DFT results

## magnesium aluminum oxide spinel in Fd-3m
TPSS results
harmonic mean of the directional hole effective masses: 2.681 m₀

## KNbO<sub>3</sub> (potassium niobium oxide) in Pm-3m, -0.8% uniaxial strain parallel to [111]
DFT-PBE results
remark: doubtful
harmonic mean of the directional hole effective masses: 1.516 m₀

## cubic perovskite potassium magnesium hydride, -0.75% uniaxial strain parallel to [111]
DFT-PBEsol results
harmonic mean of the directional hole effective masses: 0.647 m₀
isotropic shear modulus μ (Hill approximation): 34.42 GPa
Young's modulus (Voigt–Reuss–Hill average): 79.25 GPa
energy difference ΔE with respect to the unstrained lattice: 0.267 meV/atom
uniaxial stress σ (positive in tension): -0.700 GPa

## B<sub>2</sub>AsSb in R3m, at p = 2 GPa
DFT-PBEsol results
harmonic mean of the directional hole effective masses: 0.224 m₀

## BaSrNBr in P2/m
DFT (LDA) results
remark: doubtful
harmonic mean of the directional hole effective masses: 1.361 m₀

## Al<sub>2</sub>PSb in R3m
WC results
harmonic mean of the directional hole effective masses: 0.215 m₀

## In<sub>2</sub>GaN<sub>3</sub> in P-3m1
DFT-PBEsol results
remark: doubtful
harmonic mean of the directional hole effective masses: 0.597 m₀

## dipotassium tetrachloroplatinate in #123
DFT-PBEsol results
remark: doubtful
harmonic mean of the directional hole effective masses: 4.797 m₀

## AlBPSb in P3m1
RPBE results
harmonic mean of the directional hole effective masses: 0.254 m₀

## half-Heusler TiNiGe in F-43m
WC results
harmonic mean of the directional hole effective masses: 0.874 m₀

## GaAlN<sub>2</sub> in P3m1
RPBE results
harmonic mean of the directional hole effective masses: 0.648 m₀

## rock-salt calcium monoselenide, at p = 1 GPa
DFT (LDA) results
harmonic mean of the directional hole effective masses: 0.363 m₀

## Na2O in Fm-3m, -1% uniaxial strain along [001]
DFT-PBEsol results
remark: doubtful
harmonic mean of the directional hole effective masses: 1.302 m₀

## HgZnS<sub>2</sub> in P3m1
PW91 results
harmonic mean of the directional hole effective masses: 0.195 m₀

## Cs2AgBiIBr5 in I4mm, at 6 GPa
PBE+D3(BJ) results
harmonic mean of the directional hole effective masses: 0.252 m₀

## ScInN<sub>2</sub> in P4/mmm, superlattice with a 1 + 1 repeat
DFT (LDA) results
remark: doubtful
harmonic mean of the directional hole effective masses: 0.502 m₀

## WMoO<sub>6</sub> in Amm2, at p = 3 GPa
DFT-PBE results
remark: doubtful
harmonic mean of the directional hole effective masses: 1.776 m₀

## Si<sub>2</sub>P<sub>2</sub>O in Cmc2<sub>1</sub>
DFT-PBEsol results
harmonic mean of the directional hole effective masses: 0.693 m₀
isotropic shear modulus μ (Hill approximation): 36.73 GPa
Young's modulus (Voigt–Reuss–Hill average): 81.96 GPa
Poisson's ratio from the Hill-averaged bulk and shear moduli: 0.116
polycrystalline longitudinal sound velocity: 5.845 km/s

## Zn2STe in P-4m2, +3.6% biaxial strain in the (001) plane
DFT (LDA) results
harmonic mean of the directional hole effective masses: 0.222 m₀
energy difference ΔE with respect to the unstrained lattice: 14.63 meV/atom
direction-averaged in-plane stress σ<sub>ip</sub> (positive for tension): 2.761 GPa

## calcite-type magnesium carbonate, (0001) plane strained biaxially by -0.5%
DFT-PBEsol results
harmonic mean of the directional hole effective masses: 3.056 m₀
energy difference ΔE with respect to the unstrained lattice: 0.526 meV/atom
direction-averaged in-plane stress σ<sub>ip</sub> (positive for tension): -1.449 GPa

## Zn<sub>2</sub>SeTe in P-4m2
r²SCAN+rVV10 results
harmonic mean of the directional hole effective masses: 0.248 m₀

## CsRbSnBr<sub>3</sub>I<sub>3</sub> in C2
DFT-PBEsol results
remark: doubtful: the gap is so narrow that the bands may be inverted
harmonic mean of the directional hole effective masses: 0.642 m₀

## Sc2Al3B3N8 in Pm, at 2 GPa
DFT-PBEsol results
harmonic mean of the directional hole effective masses: 1.341 m₀

## anatase titania, at p = 5 GPa
DFT-r2SCAN results
harmonic mean of the directional hole effective masses: 1.421 m₀
observed: TiO2 (anatase, I41/amd) at ambient pressure: hole mass = 0.8 m_e (298 K)